DFT results

Formula, Symmetry, Case, Method, Result
CsNbOBrCl₃, P1, in the unit cell of CsVOBrCl₃, r²SCAN, mean nearest-neighbour distance 2.370 Å; first-shell ⟨d⟩ at the Nb site 1.699 Å
calcium palladium nickel phosphide CaPdNiP₂, I4̄m2, "(100)-oriented surface, t_film = 6.0 Å", r²SCAN, mean nearest-neighbour distance 2.411 Å; slab thickness between the outermost nuclei 4.335 Å; minimum interatomic distance 2.220 Å